VTiB2 (Pnma, #62) | the learned potential PET-OMATPES, at its own relaxed structure and not DFT's | volume in a learned potential, at its own relaxed structure: 10.20 Å³ per atom | formation energy in a learned potential, at its own relaxed structures: -0.704 eV per atom | energy above rivals in a learned potential, at its own relaxed structures: 201 meV per atom